Simulation summary

At the HSE06 level, Se at the S position (site 1 of 3) in a sheet of Ga2In2S3Te3 (on 1 of 6 sublattice sites) (remark: doubtful: it includes the strain energy of another functional's geometry) shows a substitution energy of 0.04 eV.
At the r2SCAN level, O substituting for Se in chalcopyrite AgAlSe2 (space group I-42d) (1 in 16) shows a substitution energy of -2.24 eV.
At the PET-OMat-S (machine-learned potential) level, Y at the Nb position in niobium monosulfide (NbS) (space group P3m1) (on 1 of 18 sublattice sites) shows a substitution energy of -1.46 eV.
At the HSE06+D3(BJ) level, Ir at the Hg position in cinnabar-type mercuric selenide (space group P3_221) (on 1 of 12 sublattice sites) (remark: doubtful: it includes the strain energy of another functional's geometry) shows a substitution energy of 1.37 eV.
At the HSE06 level, In at the Ta position in wolframite-type scandium tantalate (space group P2/c) (on 1 of 8 sublattice sites) shows a substitution energy of 9.91 eV.
According to optB88-vdW, Bi at the Te position (site 3 of 3) in Pb2SeTe (space group Pm) (on 1 of 6 sublattice sites) (remark: doubtful: it includes the strain energy of another functional's geometry) has a substitution energy of 1.47 eV.
At the r2SCAN+SOC level, Zn at the Si position (next to 1 Ge, 4 Mo, 4 Si and 1 W) in Ge3MoSi3W2 (space group Fmm2) (on 1 of 12 sublattice sites) (remark: doubtful: it includes the strain energy of another functional's geometry) shows a substitution energy of 0.98 eV.
According to PET-MAD-S 1.6 (machine-learned potential), C substituting for B (site 4 of 4) in W3CrB4 (space group P1) (1 in 16) has a substitution energy of 2.32 eV.
At the r2SCAN level, Sb substituting for As (site 3 of 4) in InGa5N2As4 (space group Pm) (1 in 8) shows a substitution energy of 0.90 eV.
At the PBEsol level, Pd at the Rh position in RhTi2 (space group I4/mmm) (on 1 of 9 sublattice sites) (remark: doubtful) shows a substitution energy of 0.64 eV.
At the rVV10 level, Lu substituting for Hf (site 1 of 2) in Hf2Ti2S5Se3 (space group P3m1) (1 in 8) shows a substitution energy of 0.14 eV.
According to PBEsol, Zn at the Ag position in Ag2Ti3 (space group I4/mmm) (on 1 of 18 sublattice sites) (remark: doubtful) has a substitution energy of -0.22 eV.
At the PBEsol level, Ga at the Cd position (site 3 of 3) in Cd3Hg4S8Zn (space group Pm) (on 1 of 6 sublattice sites) shows a substitution energy of 0.60 eV.
At the r2SCAN+rVV10+SOC level, In at the Al position in Al2Pd (space group Fm-3m) (on 1 of 32 sublattice sites) (remark: doubtful: it includes the strain energy of another functional's geometry) shows a substitution energy of 0.49 eV.
At the PET-MAD-S 1.6 (machine-learned potential) level, I substituting for Te (site 1 of 3) in ZrTe3 (space group P21/m) (1 in 24) (remark: doubtful: it includes the strain energy of another functional's geometry) shows a substitution energy of -0.14 eV.
According to r2SCAN, Mo at the Hf position (3-fold site) in C2Hf3Si (space group P6_3/mmc) (on 1 of 18 sublattice sites) has a substitution energy of 1.56 eV.
At the LDA level, S at the O position (site 5 of 6) in bismuth tetratitanate (Bi2Ti4O11) (space group P-1) (on 1 of 22 sublattice sites) (remark: doubtful: it includes the strain energy of another functional's geometry) shows a substitution energy of 4.58 eV.
According to MACE-MPA-0 (machine-learned potential), Mg substituting for Zn in Ni6Zn2N (space group P4/mmm) (1 in 8) has a substitution energy of -0.13 eV.
According to MACE-MPA-0 (machine-learned potential), Cd substituting for Al (next to 5 Al, 8 Cu and 1 Zr) in ZrCu7Al5 (space group Cm) (1 in 10) has a substitution energy of 0.94 eV.
At the BEEF-vdW level, Cd at the Mo position (10-fold site) in Al4Mo (space group Cm) (on 1 of 6 sublattice sites) (remark: doubtful: it includes the strain energy of another functional's geometry) shows a substitution energy of 2.82 eV.
According to PBEsol, Cd at the In position (site 2 of 3) in AuBiIn4Ni6 (space group P-6m2) (on 1 of 12 sublattice sites) has a substitution energy of 0.63 eV.
At the LDA level, La at the Zr position in Ag2Rb2S2Se2Zr (space group C2) (on 1 of 4 sublattice sites) (remark: doubtful: it includes the strain energy of another functional's geometry) shows a substitution energy of 1.71 eV.
According to PET-OMat-S+D3(BJ) (machine-learned potential), Si at the Al position (site 2 of 2) in AlInSb2 (space group R3m) (on 1 of 8 sublattice sites) has a substitution energy of 1.08 eV.
At the PBEsol level, Ga at the Zn position in CdMgSe3Zn (space group Imm2) (on 1 of 5 sublattice sites) shows a substitution energy of 1.09 eV.